Q: What does r2SCAN give for Nb3Sb(PO4)6 (R3)?
A: The highest transverse thin-film piezoelectric coefficient e_31,f is 0.62 C/m² and the highest piezoelectric harvester figure of merit is 3.0 GPa.